First-principles data

At the DFT-HSE06 level, rhombohedral AlF3 shows a computed least direct gap of 10.52 eV. Experiment gives it a band gap of 11.0 eV (approximate value).

According to PET-OMat-S (machine-learned potential), orthorhombic Bi2Se3 in Pnma (-1.5% uniaxial strain along [010]) has an energy relative to the unstrained cell of 1.007 meV/atom and a uniaxial stress, positive in tension of -0.732 GPa.

At the r²SCAN+U+rVV10 level, CrICl2 in C2/m shows an electron mass within layers of 6.5 m_e, an electron density of states mass of 10 m_e, an effective density of conduction states at 300 K of 8.2e+20 per cm³, a distance to the next conduction band of its spin of 0.00 eV, a hole mass of 7.3 m_e and a hole mass within layers of 7.3 m_e.

At the DFT-HSE06 level, a (010) film of BaSr2Ga2Si2 (about 12 Å thick (on the ordered crystal's own axes)) shows a work function of 3.36 eV.

At the r²SCAN+rVV10 level, Ag(100) deposited on MgTe2O5(010) (remark: this method failed a lab check: work of separation) shows a work of separation of 0.628 J/m².

According to r²SCAN + SOC, AgV3O8 in P21/m (remark: The undoped crystal's own electrons and holes change the coefficient by 10 μV/K or more up to 10¹⁸ per cm³ at 600 K and up to 10²⁰ at 900 K, and the second set's often at heavier doping and lower temperature too. Those values, of which some even have their sign reversed, hang on the gap, and on giving electrons and holes the same relaxation time. r2SCAN usually makes a gap too narrow. HSE06 gives these bands a gap of 2.04 eV; The holes are so heavy that they may hop rather than move in bands, which the calculation assumes) has a undoped Seebeck coefficient (600 K) of -543 μV/K and a undoped Seebeck coefficient (900 K) of -423 μV/K.

According to DFT-HSE06, the (10-10) surface of Y2ZrRh3 in P-3m1 (8.2 Å film) has a computed band gap of 0.00 eV.

According to r²SCAN + SOC, Cu2CdSnTe3S in Cm, no. 8 (remark: The undoped crystal's own electrons and holes change the coefficient by 10 μV/K or more up to 10¹⁸ per cm³ at 300 K, up to 10¹⁹ at 600 K and up to 10²⁰ at 900 K, and the second set's often at heavier doping and lower temperature too. Those values, of which some even have their sign reversed, hang on the gap, and on giving electrons and holes the same relaxation time. r2SCAN usually makes a gap too narrow. HSE06 gives these bands a gap of 0.62 eV) has a undoped Seebeck coefficient (best conducting, 300 K) of -34 μV/K, a undoped Seebeck coefficient (best conducting, 600 K) of -48 μV/K, a undoped Seebeck coefficient (best conducting, 900 K) of -41 μV/K, a undoped Seebeck coefficient (second, 300 K) of -123 μV/K, a undoped Seebeck coefficient (second, 600 K) of -69 μV/K and a undoped Seebeck coefficient (second, 900 K) of -44 μV/K.